Within r2SCAN meta-GGA, HgSc2O4 [C2/m, no. 12] is found to have a net moment of 0.00 μB/formula unit. Within r2SCAN meta-GGA, TiNiSi-type LaPtSn [Pnma, no. 62] is found to have a net moment of 0.00 μB/formula unit.